{"formula": "hexagonal ScCuGe", "sg": "P6̄2m", "xc": "r²SCAN", "quadrupole coupling size (Cu) [MHz]": 2.47, "highest NQR line (Cu) [MHz]": 1.25}
{"formula": "hexagonal MgNi₆As₃P", "sg": "P6̄m2", "xc": "r²SCAN", "quadrupole coupling size (As) [MHz]": 28.1, "highest NQR line (As) [MHz]": 16.1, "field gradient Vzz (P) [×10²¹ V/m²]": -0.81, "field gradient's asymmetry (P)": 0.00}
{"formula": "monoclinic Hf₄N₃", "sg": "C2/m", "xc": "r²SCAN", "elastic constant (C11) [GPa]": 418, "elastic constant (C12) [GPa]": 99.5, "elastic constant (C13) [GPa]": 177, "elastic constant (C22) [GPa]": 460, "elastic constant (C23) [GPa]": 136, "elastic constant (C33) [GPa]": 381}
{"formula": "triclinic Pd₁₃Te₂", "sg": "P1̄", "xc": "r²SCAN", "elastic constant (C44) [GPa]": 45.6, "elastic constant (C55) [GPa]": 30.1, "elastic constant (C66) [GPa]": 55.5, "elastic constant (C14) [GPa]": 1.4, "elastic constant (C15) [GPa]": -5.0, "elastic constant (C16) [GPa]": 5.8}
{"formula": "cubic BaHg", "sg": "Pm3̄m", "xc": "r²SCAN", "volume [Å³ per atom]": 36.1}
{"formula": "Hf2TaNbSi2", "sg": "Immm", "xc": "HISS", "volume [Å³ per atom]": 17.6}
{"formula": "Cmc21 K2Se3(110) on Fm-3m BaF2(111)", "xc": "r2SCAN+rVV10 with HSE06 band edges", "valence offset (film less substrate) [eV]": 4.14, "conduction offset (film less substrate) [eV]": -3.21}
{"formula": "orthorhombic LaAl₃", "sg": "Pmmn", "xc": "PBEsol", "density of states within about 0.2 eV of the Fermi level [states/eV per atom]": 0.366, "energy relative to the P63/mmc structure [meV/atom]": 50.17}